PET-OMAD-S (machine-learned potential) gives tetragonal Hf₆VCN₆ (I4/mmm, #139) a modulus of rigidity (Hill average) of 159.2 GPa, a modulus of elasticity (Hill average) of 394.7 GPa, a single-crystal elastic constant C11 of 482.3 GPa, a single-crystal elastic constant C12 of 206.9 GPa, a single-crystal elastic constant C13 of 98.23 GPa and a single-crystal elastic constant C33 of 508.0 GPa.

r²SCAN predicts that Er3NiAl3Ge2 (P-62m) has a bulk modulus B of 98 GPa.

PBEsol predicts that tetragonal Mn₂AlGe (I4mm, #107) has a lowest zone-centre optic mode frequency (negative when imaginary) of 113.9 cm^-1.

r2SCAN+U gives tetragonal Cs₄Mn₂PdF₁₂ (I4₁/amd, #141) (at 300 kelvin) a lattice thermal conductivity of 0.72 W/m·K, a κ_lat without phonon-isotope scattering of 0.72 W/m·K, a phonon thermal conductivity for a grain size of 100 nm of 0.65 W/m·K, a phonon thermal diffusivity of 0.36 mm²/s, a CV/V of 1.97 MJ/(m³ K) and a heat-capacity-weighted anharmonic phonon linewidth as a percentage of frequency of 7.1.